Q: What does r2SCAN with HSE06 band edges give for a vacant oxygen site in mullite-type Al$_{4}$Bi$_{2}$O$_{9}$ (4g site at (0.14, 0.07, 0), under growth conditions most favorable to the defect) (remark: further charges may be stable)?
A: The formation energy with Fermi level in mid gap is 1.70 eV.

Q: What does r2SCAN+rVV10 with HSE06 band edges give for an indium-on-aluminum antisite in AlInTe$_{3}$ (No. 9) (in the growth limit that most favours this defect)?
A: The formation energy with Fermi level in mid gap is 0.04 eV.

Task: estimate the r2SCAN with HSE06 band edges result for a vacant boron site in Ba$_{3}$AlB$_{3}$O$_{9}$ (No. 148) (in the growth limit that most favours this defect).
Answer: formation energy with Fermi level in mid gap 2.07 eV

Q: What does r2SCAN with HSE06 band edges give for substitutional fluorine on the oxygen site in PdCa$_{2}$O$_{4}$ (No. 55) (4h position, fractional coordinates 0.13, 0.8, 0.5, at the chemical potentials of the compound's decomposition products) (remark: further charges may be stable)?
A: The formation energy with Fermi level in mid gap is 0.79 eV.

Q: What does r2SCAN with HSE06 band edges give for substitutional nitrogen on the oxygen site in BaGeTeO$_{6}$ (No. 188) (in the growth limit that most favours this defect)?
A: The formation energy with Fermi level in mid gap is 4.21 eV.

Task: estimate the r2SCAN with HSE06 band edges result for Mg on La's site in La2GaN3 (C2/c) (site 8f at 0.24 0.21 0.85, in equilibrium with the phases into which the crystal would decompose).
Answer: formation energy with Fermi level in mid gap 1.67 eV

Q: What does r2SCAN+rVV10 with HSE06 band edges give for a selenium interstitial in Cd$_{4}$Te$_{3}$Se (No. 160) (in the growth limit that most favours this defect) (remark: further charges may be stable)?
A: The formation energy with Fermi level in mid gap is 1.41 eV.

Task: estimate the r2SCAN with HSE06 band edges result for interstitial H in Ca3SiO (Imma) (in the growth that favours it most) (remark: further charges may be stable).
Answer: formation energy with Fermi level in mid gap 1.04 eV

Task: estimate the r2SCAN+rVV10 with HSE06 band edges result for Ga on Te's site in Ga2Te3 (Cc) (site 4a at 0.13 0.42 0.36, in the growth that favours it most) (remark: further charges may be stable).
Answer: formation energy with Fermi level in mid gap 2.18 eV

Task: estimate the r2SCAN with HSE06 band edges result for a vacant barium site in V$_{2}$Ta$_{2}$BaO$_{11}$ (No. 166) (in the growth limit that most favours this defect) (remark: By its imaginary polar vibration the perfect crystal would distort at 0 K, and these numbers are for the undistorted form).
Answer: formation energy with Fermi level in mid gap 1.59 eV

Task: estimate the r2SCAN+rVV10 with HSE06 band edges result for substitutional phosphorus on the silicon site in Ba$_{2}$SiSe$_{4}$ (No. 11) (in the growth limit that most favours this defect) (remark: further charges may be stable).
Answer: formation energy with Fermi level in mid gap 0.89 eV

Task: estimate the r2SCAN with HSE06 band edges result for substitutional phosphorus on the silicon site in olivine-type Mg$_{2}$SiSe$_{4}$ (in the growth limit that most favours this defect) (remark: further charges may be stable).
Answer: formation energy with Fermi level in mid gap 1.09 eV

Q: What does r2SCAN with HSE06 band edges give for substitutional fluorine on the selenium site in Ca$_{3}$SeS$_{2}$ (No. 164) (in the growth limit that most favours this defect)?
A: The formation energy with Fermi level in mid gap is -0.39 eV.

Q: What does r2SCAN with HSE06 band edges give for a vacant tin site in SnGeO$_{4}$ (No. 109) (in the growth limit that most favours this defect)?
A: The formation energy with Fermi level in mid gap is 8.04 eV.

Task: estimate the r2SCAN with HSE06 band edges result for F on O's site in delafossite LaCuO2 (R-3m) (in the growth that favours it most).
Answer: formation energy with Fermi level in mid gap 1.89 eV

Q: What does r2SCAN with HSE06 band edges give for substitutional germanium on the antimony site in half-Heusler PdScSb (No. 216) (in the growth limit that most favours this defect)?
A: The formation energy with Fermi level in mid gap is -0.07 eV.

Task: estimate the r2SCAN+rVV10 with HSE06 band edges result for Li on Zn's site in wurtzite ZnTe (P63mc) (in the growth that favours it most).
Answer: formation energy with Fermi level in mid gap -0.26 eV

Task: estimate the r2SCAN with HSE06 band edges result for an indium-on-magnesium antisite in InMgYS$_{4}$ (No. 74) (in the growth limit that most favours this defect) (remark: further charges may be stable).
Answer: formation energy with Fermi level in mid gap -0.89 eV

Task: estimate the r2SCAN+rVV10 with HSE06 band edges result for a vacant barium site in Ba$_{2}$SeS (No. 166) (in the growth limit that most favours this defect) (remark: further charges may be stable).
Answer: formation energy with Fermi level in mid gap 1.47 eV

Task: estimate the r2SCAN with HSE06 band edges result for a vacant strontium site in TiSrN$_{2}$ (No. 129) (in the growth limit that most favours this defect) (remark: further charges may be stable).
Answer: formation energy with Fermi level in mid gap 3.67 eV

Q: What does r2SCAN with HSE06 band edges give for substitutional nitrogen on the oxygen site in CuLiCO$_{3}$ (No. 14) (4e position (0.14, -0.0, 0.32), grown under conditions most conducive to this defect) (remark: further charges may be stable)?
A: The formation energy with Fermi level in mid gap is 1.78 eV.

Q: What does r2SCAN with HSE06 band edges give for substitutional nitrogen on the oxygen site in Ba$_{3}$Te$_{2}$O$_{9}$ (No. 194) (Wyck. 6h, x/a = 0.86, y/b = 0.71, z/c = 0.25, allowed chemical potentials that minimize the defect's E$_{f}$)?
A: The formation energy with Fermi level in mid gap is 4.27 eV.

Task: estimate the r2SCAN with HSE06 band edges result for substitutional aluminum on the zinc site in double perovskite PtZnLa$_{2}$O$_{6}$ (in the growth limit that most favours this defect).
Answer: formation energy with Fermi level in mid gap 0.88 eV

Q: What does r2SCAN+rVV10 with HSE06 band edges give for a bromine interstitial in ZnBr$_{2}$ (No. 142) (in the growth limit that most favours this defect)?
A: The formation energy with Fermi level in mid gap is 2.81 eV.